Crystal	Symmetry	Theory	Remark	Result
Sr3AlSb3	Cmce, No. 64	r²SCAN + SOC	The undoped crystal's own electrons and holes change the coefficient by 10 μV/K or more up to 10¹⁹ per cm³ at 900 K, and the second set's often at heavier doping and lower temperature too. Those values hang on the gap, and on giving electrons and holes the same relaxation time. r2SCAN usually makes a gap too narrow. HSE06 gives these bands a gap of 0.83 eV	undoped conductivity over relaxation time (c, 300 K) 4.3e-06 ×10¹⁸ per Ω m s; undoped conductivity over relaxation time (c, 600 K) 0.0071 ×10¹⁸ per Ω m s; undoped conductivity over relaxation time (c, 900 K) 0.11 ×10¹⁸ per Ω m s
Cu2SnSeS2	Cmc21, No. 36	r²SCAN + SOC	The undoped crystal's own electrons and holes change the coefficient by 10 μV/K or more up to 10¹⁹ per cm³ at 300 K, up to 10²⁰ at 600 K and up to 10²⁰ at 900 K, and the second set's often at heavier doping and lower temperature too. Those values, of which some even have their sign reversed, hang on the gap, and on giving electrons and holes the same relaxation time. r2SCAN usually makes a gap too narrow. HSE06 gives these bands a gap of 0.60 eV	undoped conductivity over relaxation time (300 K) 0.73 ×10¹⁸ per Ω m s; undoped conductivity over relaxation time (600 K) 2.0 ×10¹⁸ per Ω m s; undoped conductivity over relaxation time (900 K) 3.8 ×10¹⁸ per Ω m s
CaMg5Bi4	P-3m1, No. 164	HSE06 + SOC	-	undoped conductivity over relaxation time (a, 300 K) 2.2 ×10¹⁸ per Ω m s; undoped conductivity over relaxation time (a, 600 K) 5.7 ×10¹⁸ per Ω m s; undoped conductivity over relaxation time (a, 900 K) 10 ×10¹⁸ per Ω m s; undoped conductivity over relaxation time (c, 300 K) 4.1 ×10¹⁸ per Ω m s; undoped conductivity over relaxation time (c, 600 K) 6.4 ×10¹⁸ per Ω m s; undoped conductivity over relaxation time (c, 900 K) 8.4 ×10¹⁸ per Ω m s
dicopper antimonide	P4/nmm, No. 129	r²SCAN + SOC	The undoped crystal's own electrons and holes change the coefficient by 10 μV/K or more up to 10²¹ per cm³ at 300 K, up to 10²¹ at 600 K and up to 10²¹ at 900 K, and the second set's often at heavier doping and lower temperature too. Those values hang on the overlap, and on giving electrons and holes the same relaxation time. r2SCAN can close a real gap	undoped conductivity over relaxation time (a, 300 K) 920 ×10¹⁸ per Ω m s; undoped conductivity over relaxation time (a, 600 K) 920 ×10¹⁸ per Ω m s; undoped conductivity over relaxation time (a, 900 K) 920 ×10¹⁸ per Ω m s; undoped conductivity over relaxation time (c, 300 K) 610 ×10¹⁸ per Ω m s; undoped conductivity over relaxation time (c, 600 K) 610 ×10¹⁸ per Ω m s; undoped conductivity over relaxation time (c, 900 K) 610 ×10¹⁸ per Ω m s
Sc2SiS	R-3m, No. 166	HSE06 + SOC	-	undoped conductivity over relaxation time (a, 300 K) 240 ×10¹⁸ per Ω m s; undoped conductivity over relaxation time (a, 600 K) 250 ×10¹⁸ per Ω m s; undoped conductivity over relaxation time (a, 900 K) 250 ×10¹⁸ per Ω m s; undoped conductivity over relaxation time (c, 300 K) 150 ×10¹⁸ per Ω m s; undoped conductivity over relaxation time (c, 600 K) 150 ×10¹⁸ per Ω m s; undoped conductivity over relaxation time (c, 900 K) 150 ×10¹⁸ per Ω m s
AgScCr2O8	I-4m2	HSE06 + SOC	-	undoped conductivity over relaxation time (a, 900 K) 0.00013 ×10¹⁸ per Ω m s; undoped conductivity over relaxation time (c, 900 K) 0.00013 ×10¹⁸ per Ω m s
Ca3Al2Ge2	Immm, No. 71	HSE06 + SOC	-	undoped conductivity over relaxation time (a, 300 K) 220 ×10¹⁸ per Ω m s; undoped conductivity over relaxation time (a, 600 K) 220 ×10¹⁸ per Ω m s; undoped conductivity over relaxation time (a, 900 K) 210 ×10¹⁸ per Ω m s; undoped conductivity over relaxation time (b, 300 K) 230 ×10¹⁸ per Ω m s; undoped conductivity over relaxation time (b, 600 K) 230 ×10¹⁸ per Ω m s; undoped conductivity over relaxation time (b, 900 K) 230 ×10¹⁸ per Ω m s
ilmenite-type CuVO3	R-3, No. 148	HSE06 + SOC	-	undoped conductivity over relaxation time (a, 900 K) 0.0055 ×10¹⁸ per Ω m s; undoped conductivity over relaxation time (c, 900 K) 0.0029 ×10¹⁸ per Ω m s
Ag2GeTe2Se	Cmc21, No. 36	r²SCAN + SOC	The undoped crystal's own electrons and holes change the coefficient by 10 μV/K or more up to 10¹⁸ per cm³ at 300 K, up to 10¹⁹ at 600 K and up to 10²⁰ at 900 K, and the second set's often at heavier doping and lower temperature too. Those values, of which some even have their sign reversed, hang on the gap, and on giving electrons and holes the same relaxation time. r2SCAN usually makes a gap too narrow. HSE06 gives these bands a gap of 0.53 eV	undoped conductivity over relaxation time (a, 300 K) 0.046 ×10¹⁸ per Ω m s; undoped conductivity over relaxation time (a, 600 K) 0.50 ×10¹⁸ per Ω m s; undoped conductivity over relaxation time (a, 900 K) 1.3 ×10¹⁸ per Ω m s; undoped conductivity over relaxation time (b, 300 K) 0.045 ×10¹⁸ per Ω m s; undoped conductivity over relaxation time (b, 600 K) 0.51 ×10¹⁸ per Ω m s; undoped conductivity over relaxation time (b, 900 K) 1.5 ×10¹⁸ per Ω m s
Ba3Ta2S8	P2/m, No. 10	HSE06 + SOC	-	undoped conductivity over relaxation time (best conducting, 900 K) 0.0014 ×10¹⁸ per Ω m s; undoped conductivity over relaxation time (second, 900 K) 0.00081 ×10¹⁸ per Ω m s; undoped conductivity over relaxation time (third, 900 K) 0.00064 ×10¹⁸ per Ω m s
γ-germanium selenide	P63mc, No. 186	HSE06 + SOC	-	undoped conductivity over relaxation time (a, 300 K) 0.074 ×10¹⁸ per Ω m s; undoped conductivity over relaxation time (a, 600 K) 1.4 ×10¹⁸ per Ω m s; undoped conductivity over relaxation time (a, 900 K) 4.5 ×10¹⁸ per Ω m s; undoped conductivity over relaxation time (c, 300 K) 0.066 ×10¹⁸ per Ω m s; undoped conductivity over relaxation time (c, 600 K) 0.98 ×10¹⁸ per Ω m s; undoped conductivity over relaxation time (c, 900 K) 2.7 ×10¹⁸ per Ω m s
HgCdTe2	I-42d, No. 122	r²SCAN + SOC	The undoped crystal's own electrons and holes change the coefficient by 10 μV/K or more up to 10¹⁸ per cm³ at 300 K, up to 10¹⁹ at 600 K and up to 10¹⁹ at 900 K, and the second set's often at heavier doping and lower temperature too. Those values, of which some even have their sign reversed, hang on the gap, and on giving electrons and holes the same relaxation time. r2SCAN usually makes a gap too narrow. HSE06 gives these bands a gap of 0.48 eV	undoped conductivity over relaxation time (300 K) 0.089 ×10¹⁸ per Ω m s; undoped conductivity over relaxation time (600 K) 0.55 ×10¹⁸ per Ω m s; undoped conductivity over relaxation time (900 K) 1.3 ×10¹⁸ per Ω m s
YBiO4	P21/c	r²SCAN + SOC	The undoped crystal's own electrons and holes change the coefficient by 10 μV/K or more up to 10¹⁸ per cm³ at 900 K, and the second set's often at heavier doping and lower temperature too. Those values hang on the gap, and on giving electrons and holes the same relaxation time. r2SCAN usually makes a gap too narrow. HSE06 gives these bands a gap of 2.29 eV; The holes are so heavy that they may hop rather than move in bands, which the calculation assumes	undoped conductivity over relaxation time (900 K) 0.0020 ×10¹⁸ per Ω m s
GaGeSb	P-3m1, No. 164	r²SCAN + SOC	The undoped crystal's own electrons and holes change the coefficient by 10 μV/K or more up to 10²⁰ per cm³ at 300 K, up to 10²⁰ at 600 K and up to 10²⁰ at 900 K, and the second set's often at heavier doping and lower temperature too. Those values hang on the overlap, and on giving electrons and holes the same relaxation time. r2SCAN can close a real gap	undoped conductivity over relaxation time (a, 300 K) 23 ×10¹⁸ per Ω m s; undoped conductivity over relaxation time (a, 600 K) 27 ×10¹⁸ per Ω m s; undoped conductivity over relaxation time (a, 900 K) 33 ×10¹⁸ per Ω m s; undoped conductivity over relaxation time (c, 300 K) 11 ×10¹⁸ per Ω m s; undoped conductivity over relaxation time (c, 600 K) 12 ×10¹⁸ per Ω m s; undoped conductivity over relaxation time (c, 900 K) 13 ×10¹⁸ per Ω m s
beta-zinc diphosphide	P21/c, No. 14	r²SCAN + SOC	The undoped crystal's own electrons and holes change the coefficient by 10 μV/K or more up to 10¹⁸ per cm³ at 900 K, and the second set's often at heavier doping and lower temperature too. Those values hang on the gap, and on giving electrons and holes the same relaxation time. r2SCAN usually makes a gap too narrow. HSE06 gives these bands a gap of 1.45 eV	undoped conductivity over relaxation time (best conducting, 600 K) 0.0017 ×10¹⁸ per Ω m s; undoped conductivity over relaxation time (best conducting, 900 K) 0.078 ×10¹⁸ per Ω m s; undoped conductivity over relaxation time (second, 600 K) 0.00022 ×10¹⁸ per Ω m s; undoped conductivity over relaxation time (second, 900 K) 0.0080 ×10¹⁸ per Ω m s; undoped conductivity over relaxation time (third, 600 K) 9.2e-05 ×10¹⁸ per Ω m s; undoped conductivity over relaxation time (third, 900 K) 0.0036 ×10¹⁸ per Ω m s
RhBi2	P-1, No. 2	HSE06 + SOC	-	undoped conductivity over relaxation time (best conducting, 300 K) 77 ×10¹⁸ per Ω m s; undoped conductivity over relaxation time (best conducting, 600 K) 79 ×10¹⁸ per Ω m s; undoped conductivity over relaxation time (best conducting, 900 K) 82 ×10¹⁸ per Ω m s; undoped conductivity over relaxation time (second, 300 K) 29 ×10¹⁸ per Ω m s; undoped conductivity over relaxation time (second, 600 K) 34 ×10¹⁸ per Ω m s; undoped conductivity over relaxation time (second, 900 K) 39 ×10¹⁸ per Ω m s
SrGaGeH	P3m1, No. 156	HSE06 + SOC	-	undoped conductivity over relaxation time (600 K) 0.00063 ×10¹⁸ per Ω m s; undoped conductivity over relaxation time (900 K) 0.028 ×10¹⁸ per Ω m s
beta-mercuric chromate	-	r²SCAN + SOC	-	undoped conductivity over relaxation time (a, 900 K) 0.00011 ×10¹⁸ per Ω m s; undoped conductivity over relaxation time (b, 900 K) 0.00020 ×10¹⁸ per Ω m s; undoped conductivity over relaxation time (c, 900 K) 0.00036 ×10¹⁸ per Ω m s
RuP3	P-1	r²SCAN + SOC	The undoped crystal's own electrons and holes change the coefficient by 10 μV/K or more up to 10¹⁸ per cm³ at 900 K, and the second set's often at heavier doping and lower temperature too. Those values hang on the gap, and on giving electrons and holes the same relaxation time. r2SCAN usually makes a gap too narrow. HSE06 gives these bands a gap of 1.91 eV	undoped conductivity over relaxation time (best conducting, 600 K) 0.00017 ×10¹⁸ per Ω m s; undoped conductivity over relaxation time (best conducting, 900 K) 0.013 ×10¹⁸ per Ω m s; undoped conductivity over relaxation time (second, 600 K) 0.00011 ×10¹⁸ per Ω m s; undoped conductivity over relaxation time (second, 900 K) 0.0080 ×10¹⁸ per Ω m s; undoped conductivity over relaxation time (third, 600 K) 4.2e-05 ×10¹⁸ per Ω m s; undoped conductivity over relaxation time (third, 900 K) 0.0034 ×10¹⁸ per Ω m s
Cd5SeS4	R3m	HSE06 + SOC	-	undoped conductivity over relaxation time (900 K) 0.00018 ×10¹⁸ per Ω m s
BiMgTeO6	P-31c, No. 163	r²SCAN + SOC	The undoped crystal's own electrons and holes change the coefficient by 10 μV/K or more up to 10²¹ per cm³ at 300 K, up to 10²¹ at 600 K and up to 10²¹ at 900 K, and the second set's often at heavier doping and lower temperature too. Those values hang on the overlap, and on giving electrons and holes the same relaxation time. r2SCAN can close a real gap. HSE06 gives these bands no gap	undoped conductivity over relaxation time (a, 300 K) 77 ×10¹⁸ per Ω m s; undoped conductivity over relaxation time (a, 600 K) 92 ×10¹⁸ per Ω m s; undoped conductivity over relaxation time (a, 900 K) 96 ×10¹⁸ per Ω m s; undoped conductivity over relaxation time (c, 300 K) 140 ×10¹⁸ per Ω m s; undoped conductivity over relaxation time (c, 600 K) 150 ×10¹⁸ per Ω m s; undoped conductivity over relaxation time (c, 900 K) 160 ×10¹⁸ per Ω m s
CsS3	P-1	r²SCAN + SOC	-	undoped conductivity over relaxation time (best conducting, 900 K) 0.00012 ×10¹⁸ per Ω m s; undoped conductivity over relaxation time (second, 900 K) 6.9e-05 ×10¹⁸ per Ω m s; undoped conductivity over relaxation time (third, 900 K) 4.1e-05 ×10¹⁸ per Ω m s
chalcopyrite zinc silicon phosphide	I-42d, No. 122	r²SCAN + SOC	-	undoped conductivity over relaxation time (a, 900 K) 0.00063 ×10¹⁸ per Ω m s; undoped conductivity over relaxation time (c, 900 K) 0.00059 ×10¹⁸ per Ω m s
YTa3N6	P21/m	HSE06 + SOC	-	undoped conductivity over relaxation time (600 K) 1.8e-05 ×10¹⁸ per Ω m s; undoped conductivity over relaxation time (900 K) 0.0022 ×10¹⁸ per Ω m s